Simulation summary

r²SCAN+SOC predicts that conduction electrons in AgF₄La (P4/mmm) has a peak τ-scaled power factor σS²/τ at 300 K of 3.2 ×10¹⁰ W/(m K² s), a peak τ-scaled power factor σS²/τ at 600 K of 8.8 ×10¹⁰ W/(m K² s) and a peak τ-scaled power factor σS²/τ at 900 K of 16 ×10¹⁰ W/(m K² s).
r²SCAN+SOC predicts that valence-band holes in PtS₂ (platinum disulfide) (R-3m) (remark: The undoped crystal's own electrons and holes change the coefficient by 10 μV/K or more up to 10¹⁸ per cm³ at 900 K, and the second set's often at heavier doping and lower temperature too. Those values hang on the gap, and on giving electrons and holes the same relaxation time. r2SCAN usually makes a gap too narrow. HSE06 gives these bands a gap of 2.11 eV) has a peak τ-scaled power factor σS²/τ at 300 K of 53 ×10¹⁰ W/(m K² s), a peak τ-scaled power factor σS²/τ at 600 K of 77 ×10¹⁰ W/(m K² s) and a peak τ-scaled power factor σS²/τ at 900 K of 89 ×10¹⁰ W/(m K² s).
r²SCAN+SOC predicts that conduction electrons in CSTi₂ MAX phase (remark: The undoped crystal's own electrons and holes change the coefficient by 10 μV/K or more up to 10²¹ per cm³ at 300 K, up to 10²¹ at 600 K and up to 10²¹ at 900 K, and the second set's often at heavier doping and lower temperature too. Those values hang on the overlap, and on giving electrons and holes the same relaxation time. r2SCAN can close a real gap) has a peak τ-scaled power factor σS²/τ at 600 K of 24 ×10¹⁰ W/(m K² s) and a peak τ-scaled power factor σS²/τ at 900 K of 27 ×10¹⁰ W/(m K² s).
HSE06+SOC predicts that conduction electrons in As₂Sr₂Zn (Cmc2₁) has a peak τ-scaled power factor σS²/τ at 300 K of 3.2 ×10¹⁰ W/(m K² s), a peak τ-scaled power factor σS²/τ at 600 K of 9.6 ×10¹⁰ W/(m K² s) and a peak τ-scaled power factor σS²/τ at 900 K of 19 ×10¹⁰ W/(m K² s).
HSE06+SOC gives conduction electrons in S₂SnSr (Cm) a maximum PF/τ at 900 K with a Seebeck coefficient of at least 100 μV/K in magnitude of 27 ×10¹⁰ W/(m K² s).
HSE06+SOC gives conduction electrons in Cu₂GeMgSe₄ (I-42m) a peak τ-scaled power factor σS²/τ at 300 K of 3.7 ×10¹⁰ W/(m K² s), a peak τ-scaled power factor σS²/τ at 600 K of 12 ×10¹⁰ W/(m K² s) and a peak τ-scaled power factor σS²/τ at 900 K of 22 ×10¹⁰ W/(m K² s).
r²SCAN+SOC gives electrons in In2Te3 (I41md) a peak τ-scaled power factor σS²/τ at 300 K of 11 ×10¹⁰ W/(m K² s), a peak τ-scaled power factor σS²/τ at 600 K of 26 ×10¹⁰ W/(m K² s) and a peak τ-scaled power factor σS²/τ at 900 K of 35 ×10¹⁰ W/(m K² s).
r²SCAN+SOC predicts that valence-band holes in Mg₆SSe₅ (C2/m) has a maximum PF/τ at 300 K with a Seebeck coefficient of at least 100 μV/K in magnitude of 12 ×10¹⁰ W/(m K² s).
HSE06+SOC predicts that conduction electrons in Ba₂O₆PtZr (Fm-3m) has a peak τ-scaled power factor σS²/τ at 300 K of 37 ×10¹⁰ W/(m K² s), a peak τ-scaled power factor σS²/τ at 600 K of 67 ×10¹⁰ W/(m K² s) and a peak τ-scaled power factor σS²/τ at 900 K of 94 ×10¹⁰ W/(m K² s).
r²SCAN+SOC predicts that valence-band holes in FePtSb₂Ti₂ (I-42d) (remark: The undoped crystal's own electrons and holes change the coefficient by 10 μV/K or more up to 10¹⁹ per cm³ at 900 K, and the second set's often at heavier doping and lower temperature too. Those values hang on the gap, and on giving electrons and holes the same relaxation time. HSE06 gives these bands a gap of 1.55 eV) has a peak τ-scaled power factor σS²/τ at 300 K of 23 ×10¹⁰ W/(m K² s), a peak τ-scaled power factor σS²/τ at 600 K of 49 ×10¹⁰ W/(m K² s) and a peak τ-scaled power factor σS²/τ at 900 K of 60 ×10¹⁰ W/(m K² s).
r²SCAN+SOC predicts that valence-band holes in MgS₄Zn₃ (Pm) has a peak τ-scaled power factor σS²/τ at 300 K of 12 ×10¹⁰ W/(m K² s), a peak τ-scaled power factor σS²/τ at 600 K of 35 ×10¹⁰ W/(m K² s) and a peak τ-scaled power factor σS²/τ at 900 K of 57 ×10¹⁰ W/(m K² s).
HSE06+SOC gives conduction electrons in BCa₃N₃ (P4/mmm) a maximum PF/τ at 600 K with a Seebeck coefficient of at least 100 μV/K in magnitude of 7.0 ×10¹⁰ W/(m K² s) and a maximum PF/τ at 900 K with a Seebeck coefficient of at least 100 μV/K in magnitude of 13 ×10¹⁰ W/(m K² s).
HSE06+SOC predicts that conduction electrons in α-sodium hexafluoroarsenate has a peak τ-scaled power factor σS²/τ at 300 K of 3.8 ×10¹⁰ W/(m K² s), a peak τ-scaled power factor σS²/τ at 600 K of 10 ×10¹⁰ W/(m K² s) and a peak τ-scaled power factor σS²/τ at 900 K of 18 ×10¹⁰ W/(m K² s).
HSE06+SOC gives electrons in rock-salt CaS (Fm-3m) a peak τ-scaled power factor σS²/τ at 300 K of 11 ×10¹⁰ W/(m K² s), a peak τ-scaled power factor σS²/τ at 600 K of 29 ×10¹⁰ W/(m K² s) and a peak τ-scaled power factor σS²/τ at 900 K of 53 ×10¹⁰ W/(m K² s).
HSE06+SOC gives conduction electrons in La₂O₅Sn (Pbam) a maximum PF/τ at 300 K with a Seebeck coefficient of at least 100 μV/K in magnitude of 2.7 ×10¹⁰ W/(m K² s), a maximum PF/τ at 600 K with a Seebeck coefficient of at least 100 μV/K in magnitude of 10 ×10¹⁰ W/(m K² s) and a maximum PF/τ at 900 K with a Seebeck coefficient of at least 100 μV/K in magnitude of 24 ×10¹⁰ W/(m K² s).
HSE06+SOC predicts that valence-band holes in orthorhombic sodium perchlorate (remark: The holes are so heavy that they may hop rather than move in bands, which the calculation assumes) has a peak τ-scaled power factor σS²/τ at 300 K of 22 ×10¹⁰ W/(m K² s), a peak τ-scaled power factor σS²/τ at 600 K of 29 ×10¹⁰ W/(m K² s) and a peak τ-scaled power factor σS²/τ at 900 K of 30 ×10¹⁰ W/(m K² s).
r²SCAN+SOC predicts that electrons in NaNbO3 (R3c) has a peak τ-scaled power factor σS²/τ at 300 K of 26 ×10¹⁰ W/(m K² s), a peak τ-scaled power factor σS²/τ at 600 K of 65 ×10¹⁰ W/(m K² s) and a peak τ-scaled power factor σS²/τ at 900 K of 96 ×10¹⁰ W/(m K² s).
r²SCAN+SOC gives electrons in Li8SnO6 (R-3) a peak τ-scaled power factor σS²/τ at 300 K of 3.2 ×10¹⁰ W/(m K² s), a peak τ-scaled power factor σS²/τ at 600 K of 8.9 ×10¹⁰ W/(m K² s) and a peak τ-scaled power factor σS²/τ at 900 K of 16 ×10¹⁰ W/(m K² s).
HSE06+SOC predicts that valence-band holes in BBaF₁₀P (P-62m) (remark: The holes are so heavy that they may hop rather than move in bands, which the calculation assumes) has a peak τ-scaled power factor σS²/τ at 600 K of 2.4 ×10¹⁰ W/(m K² s) and a peak τ-scaled power factor σS²/τ at 900 K of 2.1 ×10¹⁰ W/(m K² s).
r²SCAN+SOC gives valence-band holes in BaFS₂Sc (P4/mmm) a peak τ-scaled power factor σS²/τ at 300 K of 5.3 ×10¹⁰ W/(m K² s), a peak τ-scaled power factor σS²/τ at 600 K of 22 ×10¹⁰ W/(m K² s) and a peak τ-scaled power factor σS²/τ at 900 K of 46 ×10¹⁰ W/(m K² s).
r²SCAN+SOC gives electrons in IrSbS4 (C2/m) (remark: The undoped crystal's own electrons and holes change the coefficient by 10 μV/K or more up to 10¹⁸ per cm³ at 900 K, and the second set's often at heavier doping and lower temperature too. Those values hang on the gap, and on giving electrons and holes the same relaxation time. r2SCAN usually makes a gap too narrow. HSE06 gives these bands a gap of 1.78 eV) a peak τ-scaled power factor σS²/τ at 300 K of 14 ×10¹⁰ W/(m K² s), a peak τ-scaled power factor σS²/τ at 600 K of 35 ×10¹⁰ W/(m K² s) and a peak τ-scaled power factor σS²/τ at 900 K of 48 ×10¹⁰ W/(m K² s).
r²SCAN+SOC predicts that conduction electrons in AsInTe₃ (P2₁/m) (remark: The undoped crystal's own electrons and holes change the coefficient by 10 μV/K or more up to 10¹⁹ per cm³ at 300 K, up to 10²⁰ at 600 K and up to 10²⁰ at 900 K, and the second set's often at heavier doping and lower temperature too. Those values, of which some even have their sign reversed, hang on the overlap, and on giving electrons and holes the same relaxation time. r2SCAN can close a real gap. HSE06 gives these bands a gap of 0.09 eV) has a maximum PF/τ at 900 K with a Seebeck coefficient of at least 100 μV/K in magnitude of 48 ×10¹⁰ W/(m K² s).
HSE06+SOC gives valence-band holes in ZnInGaO₄ (indium gallium zinc oxide) (R3m) a peak τ-scaled power factor σS²/τ at 300 K of 12 ×10¹⁰ W/(m K² s), a peak τ-scaled power factor σS²/τ at 600 K of 27 ×10¹⁰ W/(m K² s) and a peak τ-scaled power factor σS²/τ at 900 K of 39 ×10¹⁰ W/(m K² s).
HSE06+SOC predicts that conduction electrons in Ag₃AsO₄ (silver arsenate) (P-43n) has a peak τ-scaled power factor σS²/τ at 300 K of 2.3 ×10¹⁰ W/(m K² s), a peak τ-scaled power factor σS²/τ at 600 K of 6.5 ×10¹⁰ W/(m K² s) and a peak τ-scaled power factor σS²/τ at 900 K of 12 ×10¹⁰ W/(m K² s).